First-principles data

We ran HSE06 + SOC on electrons in Mg1 Na2 O12 Si5 [P2/c, #13] and found that its thermopower at 900 K for a doping level of 1e+18 cm⁻³ is -530 μV K⁻¹, its thermopower at 900 K for a doping level of 1e+19 cm⁻³ is -334 μV K⁻¹ and its thermopower at 900 K for a doping level of 1e+20 cm⁻³ is -154 μV K⁻¹.